At the r2SCAN+rVV10 with HSE06 band edges level, O on Cl's site in DyAl3Cl12 (P3112) (site 6c at 0.28 0.13 0.38) shows a FWHM at 300 K of the luminescence from electron capture by a centre of charge 0 of 0.66 eV.
At the r2SCAN with HSE06 band edges level, a S monovacancy in P2S8Zn3 (P-4n2) (Wyckoff site 8i, x = 0.03, y = 0.24, z = 0.37) (remark: further charges may be stable) shows a FWHM at 300 K of the luminescence from electron capture by a centre of charge +1 of 0.56 eV.
At the r2SCAN with HSE06 band edges level, H in an interstitial position in F5LiTi (C2/c) shows a spectral width of the emission at T = 300 K (h⁺ capture, initial q = 0) of 0.62 eV.
At the r2SCAN with HSE06 band edges level, Si-site P in wurtz-stannite CdCu2Se4Si shows a spectral width of the emission at T = 300 K (h⁺ capture, initial q = 0) of 0.26 eV.
According to r2SCAN with HSE06 band edges, a Si-on-Zn antisite in As3PSi2Zn2 (C2) has a spectral width of the emission at T = 300 K (h⁺ capture, initial q = +1) of 0.32 eV.
At the r2SCAN with HSE06 band edges level, Ca-site La in chromatite (calcium chromate) (remark: further charges may be stable; Its formation energy is below zero at every Fermi level, so either the crystal takes up this defect in bulk, or a competing phase that would limit it isn't listed) shows a spectral width of the emission at T = 300 K (h⁺ capture, initial q = 0) of 0.62 eV.
According to r2SCAN with HSE06 band edges, a Zn-on-S antisite in AgPS4Zn (Pna21) (Wyckoff position 4a (0.11, 0.75, 0.33)) has a spectral width of the emission at T = 300 K (h⁺ capture, initial q = -2) of 0.37 eV.
At the r2SCAN with HSE06 band edges level, a Cu-on-Sc antisite in BaCuS3Sc (Cmcm) shows a FWHM at 300 K of the luminescence from electron capture by a centre of charge -1 of 0.38 eV.
At the r2SCAN with HSE06 band edges level, an O monovacancy in BaMgO2 (P4/nmm) (Wyckoff position 2a (0.75, 0.25, 0)) (remark: further charges may be stable) shows a spectral width of the emission at T = 300 K (h⁺ capture, initial q = +1) of 0.65 eV.
According to r2SCAN with HSE06 band edges, V on Zn's site in Zn5TeSe4 (I-4m2) (site 4e at 0 0 0.19) has a spectral width of the emission at T = 300 K (h⁺ capture, initial q = 0) of 0.30 eV.
At the r2SCAN+rVV10 with HSE06 band edges level, Se-site Br in gallium selenide (P-6m2) (Wyckoff position 2g (0, 0, 0.35)) shows a spectral width of the emission at T = 300 K (h⁺ capture, initial q = 0) of 0.45 eV.
At the r2SCAN+rVV10 with HSE06 band edges level, an I monovacancy in hafnium tetraiodide (C2/c) (on the 8f position with (x, y, z) = (0.05, 0.37, 0.12)) shows a spectral width of the emission at T = 300 K (h⁺ capture, initial q = 0) of 0.42 eV.
According to r2SCAN with HSE06 band edges, interstitial O in strontium orthostannate (Cmce) (remark: further charges may be stable) has a spectral width of the emission at T = 300 K (h⁺ capture, initial q = -2) of 0.63 eV.
At the r2SCAN+rVV10 with HSE06 band edges level, As on S's site in Nb2PS10 (P21212) (site 4c at 0.17 0.11 0.6) shows a spectral width of the emission at T = 300 K (h⁺ capture, initial q = -1) of 0.28 eV.
According to r2SCAN with HSE06 band edges, a Si-on-N antisite in N2SiSr (P21/c) (Wyckoff position 4e at (0.28, 0.73, 0.12)) (remark: further charges may be stable) has a FWHM at 300 K of the luminescence from electron capture by a centre of charge 0 of 0.53 eV.
At the r2SCAN with HSE06 band edges level, a Na monovacancy in H6LiN3Na2 (P42/m) (Wyckoff position 2a (0, 0, 0)) (remark: further charges may be stable) shows a FWHM at 300 K of the luminescence from electron capture by a centre of charge 0 of 0.71 eV.